Calculated properties

crystal, symmetry, method, photon energy at which transitions between bands give an ε2 of 1 for the best-conducting or the mean polarisation [eV], energy of the lowest plasmon for the best-conducting or the mean polarisation [eV]
La₅Te₇, "C2/m, monoclinic", "r2SCAN, for the best-conducting or the mean polarisation", 1.23, 0.77